| compound | symmetry | functional | result |
|---|---|---|---|
| Pt1 S4 Sn1 | P2/m, #10 | r2SCAN | unit-cell volume (6 atoms) 121.5 Å³ |
| LiGe | P-6m2 | r2SCAN | unit cell volume (2 atoms) 32.36 Å³; volume per atom 16.18 Å³ |
| Mg1 O2 Zn1 | P-4m2, #115 | rigid-ion Morse (force field) | unit cell volume 95.08 Å³; number of formula units Z 2; volume per atom 11.88 Å³ |
| Ba3 Co2 O9 | R-3c, #167 | r2SCAN | cell volume V (hexagonal axes, 84 atoms) 1131 Å³ |
| Pb2 Sr1 | P-3m1, #164 | PET-OMAD-S (machine-learned potential) | unit cell volume (Z = 1) 101.4 Å³ |
| Co3S4 | Fd-3m | PBEsol | unit cell volume (Z = 8) 765.6 Å³ |
| As1 Pt1 Y1 | P63mc, #186 | r2SCAN | volume of the unit cell (Z = 2) 121.5 Å³ |
| Nb3 Re1 | P4/mmm, #123 | r2SCAN | volume of the unit cell 68.16 Å³; number of atoms in the cell 4; volume per atom 17.04 Å³ |
| Ti2Ga5Ge | P4/nmm | r2SCAN | unit cell volume (16 atoms) 248.0 Å³ |
| Rb1 S2 Y1 | P63/mmc, #194 | HSE06 | unit cell volume (8 atoms) 218.3 Å³ |
| Zr3Pt2 | P4/mbm | r2SCAN | unit cell volume (10 atoms) 199.2 Å³ |
| Al2 Au1 Mg1 Pt2 Zr3 | Amm2, #38 | PET-OMat-S (machine-learned potential) | unit cell volume (18 atoms) 335.1 Å³ |
| Au3 Bi3 Li1 | P63/m, #176 | r2SCAN | cell volume V 342.4 Å³; number of formula units Z 2 |
| CaMg2Ni2 | I4/mmm | PBEsol | cell volume (Z = 2) 185.8 Å³ |
| Co1 Sc1 Sn1 | Pnma, #62 | r2SCAN | conventional cell volume 222.5 Å³; number of atoms in the cell 12 |
| Ge3 P8 Si2 Sn1 | Pm, #6 | PBEsol | unit-cell volume 301.2 Å³; number of formula units Z 1 |
| TeSO5 | P21 | r2SCAN+rVV10 | volume of the unit cell (Z = 2) 191.9 Å³ |
| Ag1 Ru2 | R32, #155 | optB88-vdW | unit cell volume (hexagonal axes) 270.5 Å³; number of atoms in the cell 18 |
| K3 Nb8 O21 | P63/mcm, #193 | r2SCAN | unit-cell volume 878.1 Å³; number of formula units Z 2 |
| Li3 Nb1 O8 | I-42m, #121 | MACE-MPA-0 (machine-learned potential) | cell volume V 275.8 Å³; number of formula units Z 2 |
| Hf1 O4 W1 | P-1, #2 | r2SCAN | volume of the conventional unit cell 138.8 Å³; number of formula units Z 2; volume per atom 11.57 Å³ |
| N4 Sc2 W1 | I4/mmm, #139 | r2SCAN | unit-cell volume 312.8 Å³; number of atoms in the cell 28 |
| CaGa2As2 | R-3m | MACE-MPA-0 (machine-learned potential) | volume of the unit cell (hexagonal axes, Z = 3) 349.4 Å³ |
| Ga3 Pt1 Sr2 | Fmmm, #69 | r2SCAN | volume of the conventional unit cell 1203 Å³; number of atoms in the cell 48 |
| hexagonal close-packed Ag | - | r2SCAN | unit-cell volume (2 atoms) 34.74 Å³; volume per atom 17.37 Å³ |
| As3 Ga4 P1 | Fmm2, #42 | PET-OMAD-S (machine-learned potential) | cell volume 704.3 Å³; number of atoms in the cell 32 |
| Ge1 Ir2 P1 Y1 | I4mm, #107 | r2SCAN | unit cell volume 165.1 Å³; number of formula units Z 2 |
| Cs2 Cu2 Sb2 Se5 | P-1, #2 | r2SCAN+rVV10 | unit cell volume (22 atoms) 663.7 Å³; volume per atom 30.17 Å³ |
| Cs2 F6 Pb1 Rb1 | Fm-3m, #225 | r2SCAN | cell volume V 925.6 Å³; number of formula units Z 4 |
| Ge1 O2 | Fm-3m, #225 | MACE-MPA-0 (machine-learned potential) | cell volume 111.9 Å³; number of atoms in the cell 12; volume per atom 9.328 Å³ |
| Cl3 Er1 | C2/m, #12 | PBE0 | conventional cell volume 566.4 Å³; number of formula units Z 4 |
| V4 W5 | C2/m, #12 | MACE-MPA-0 (machine-learned potential) | conventional cell volume (Z = 2) 270.1 Å³; volume per atom 15.01 Å³ |